Computed values

When Na2As3 (space group Fmmm) is calculated with r2SCAN, the distance to the convex hull is 36 meV/atom, the cohesive energy is 2.55 eV per atom, the DOS at the Fermi level is 0.06 per eV per atom, the bare electronic specific heat coefficient γ is 0.70 mJ/(mol K²) and the ρ is 3.66 g/cm³. When Ag3Zn (space group Pmmn) is calculated with r2SCAN, the distance to the convex hull is 18 meV/atom, the cohesive energy is 2.53 eV per atom, the DOS at the Fermi level is 0.25 per eV per atom, the bare electronic specific heat coefficient γ is 2.36 mJ/(mol K²) and the ρ is 9.82 g/cm³.